formula & symmetry & case & method & remark & formation energy with Fermi level in mid gap [eV] \\
\hline
monoclinic Zn$_{3}$Te$_{2}$Se & No. 9 & point defect Nd$_{\mathrm{Zn}}$, lattice site 4a (0 0.08 0), growth environment most favourable for its incorporation & r²SCAN+rVV10 with HSE06 band edges & further charges may be stable & 1.73 \\
monoclinic BaSi$_{7}$N$_{10}$ & No. 7 & point defect O$_{\mathrm{N}}$, lattice site 2a (0.22 0.16 0.34), growth environment most favourable for its incorporation & r²SCAN with HSE06 band edges & - & 0.47 \\
zinc oxide & - & point defect Er$_{\mathrm{Zn}}$, at the chemical potential limit most favorable to the defect & r²SCAN with HSE06 band edges & further charges may be stable & -0.22 \\
tetragonal InAlSb$_{2}$ & No. 115 & point defect Mg$_{\mathrm{Al}}$, at the chemical potential limit most favorable to the defect & r²SCAN+rVV10 with HSE06 band edges & - & 0.08 \\